First-principles data

crystal, symmetry, case, theory, remark, surface energy [J/m2]
ZnGa5O8(100) slab, F-43m, -, r²SCAN, perhaps lowered by a distortion, 0.45
TiHg, P4/mmm, (101) surface, r²SCAN, -, 1.32
Th2CN, R-3m, (10-17) surface, r²SCAN, -, 1.18
MnNi4Al3(11-20) slab, R-3m, -, r²SCAN, -, 1.84
InTa3O9(001) slab, P21/m, 2 O termination above In, r²SCAN, -, 1.12
CsSc2ThTe2(001) slab, P4mm, -, r²SCAN, -, 0.22
Ta3Co3GaSiAs, C2221, "(011) surface, no spin", r²SCAN, -, 2.79
Y4Pt9Al24(111) slab, Amm2, -, r²SCAN, -, 1.72